DFT results

r²SCAN+rVV10 run on SrCaMgSbAs [Cmc21] finished: me* = 0.34 mₑ
HSE06 run on BaPb₆Zn [P4/mmm] (remark: without LO-TO splitting) finished: highest-frequency Γ mode without LO–TO splitting = 106 cm-1
r²SCAN run on BaRhPdSi2 [I-4m2] finished: g(EF) = 0.64 per eV per atom
rVV10 run on Se₇Sn₃TaTe [Pm] finished: atomic volume = 27.6 Å^3/atom
PET-OMAD-S (machine-learned potential) run on AuCa₂Mg [P4/mmm], neutral Vac_Ca defect, relative to the pure elements, supercell of 32 atoms finished: E_f = 1.46 eV
r²SCAN with HSE06 band edges run on Mg₃Al/a-Al₂O₃ gate stack (remark: a learned potential made the glass; doubtful) finished: Schottky barrier height for holes = 5.014 eV
r²SCAN+rVV10 shifted to the HSE06 gap run on AtCdSb [P2₁/m] finished: calculated blueshift of the absorption onset from the bandgap = 0.37 eV, optical absorption edge at 10 μm⁻¹ (direct transitions only) = 2.23 eV, linear absorption coefficient (direct transitions, 589 nm) = 8.4 per μm, limiting efficiency of a 0.5-micrometre-thick solar cell based on the direct absorption spectrum = 18.9 %
r²SCAN run on Hf₃Lu₄O₁₂ [P1̄] finished: stiffness coefficient c11 = 292 GPa, stiffness coefficient c12 = 144 GPa, stiffness coefficient c13 = 136 GPa, stiffness coefficient c22 = 317 GPa, stiffness coefficient c23 = 120 GPa, stiffness coefficient c33 = 245 GPa